First-principles data

BaSrSeS (space group R3m), (10-11) surface, ending in half a plane of Se over Ba, from the bulk band edges / r²SCAN+rVV10 / surface ionisation energy 5.05 eV
C18H8N4Se2 (space group C2/m, monoclinic), at 1 GPa / rVV10 / average volume per atom 10.0 Å^3/atom
BiCuSe3 (space group C2/m, monoclinic) / r²SCAN+rVV10 / bare conduction-electron plasma energy E_p 2.16 eV / lowest of the three principal unscreened plasma energies 0.96 eV / ħω of the lowest plasmon 17.64 eV / solar absorptance at zero transmittance 59 % / daylight transmittance of a 10 nm film 33 % / hyperbolic bandwidth 0.48 eV
NdBi2O4Br (space group P4/mmm, tetragonal) / r²SCAN / Pugh's ratio B/G 1.88 / longitudinal sound velocity v_L 3.86 km/s / speed of sound (transverse waves) 2.15 km/s / v_m 2.39 km/s / Debye temperature θ_D 271 K / amorphous limit of the lattice thermal conductivity 0.66 W/(m·K)
Cd3Hg2Se3Te2 (space group R3m), at 4 GPa / r²SCAN / lattice parameter a 4.057 angstrom / lattice constant c 50.36 angstrom / ρ 8.538 g/cm3 / nearest-neighbor distance averaged over all atoms 2.842 angstrom / ⟨d_NN⟩ (Hg site, 6-fold coordination) 2.884 angstrom
K2Fe2CrSe4 (space group C2/m) / r²SCAN shifted to the HSE06 gap / calculated absorption onset relative to the band gap 0.00 eV / absorption coefficient at 589 nm from direct transitions 18 per μm / limiting efficiency of a 0.5-micrometre-thick solar cell based on the direct absorption spectrum 31.7 %
Ba6IrP2I3 (space group C2/m) / r²SCAN+rVV10 / average atomic basin volume of barium from Bader analysis 29.6 Å3 / average atomic basin volume of iridium from Bader analysis 40.2 Å3 / average atomic basin volume of phosphorus from Bader analysis 42.8 Å3 / average atomic basin volume of iodine from Bader analysis 53.3 Å3
UO2(O2)·4H2O (space group C2/c, monoclinic) / r²SCAN+rVV10 / uranium 6d occupation number per atom 1.6 / band center ε_6d − E_VBM of occupied U states -3.28 eV / uranium 5f occupation number per atom 2.6 / band center ε_5f − E_VBM of occupied U states -1.65 eV / oxygen 2p occupation number per atom 4.7 / band center ε_2p − E_VBM of occupied O states -3.29 eV
diuranium trinitride (space group Ia-3, cubic) / r²SCAN / net spin magnetisation including spin-orbit coupling 2.75 μB per formula unit
TiTa2S6 (space group C2/m, monoclinic) / r²SCAN+rVV10 / Bader partial charge averaged over Ti sites 1.77 e / Bader partial charge averaged over Ta sites 2.03 e / Bader partial charge averaged over S sites -0.97 e
Mg2Hg3SeSTe3 (space group C2221, orthorhombic) / PET-OMAD-S+D3(BJ) (machine-learned potential) (remark: without LO-TO splitting) / highest optical phonon frequency at Γ 296 cm^-1
La2MnN2 (space group I4/mmm, tetragonal) / r²SCAN / bulk modulus B_0 106 GPa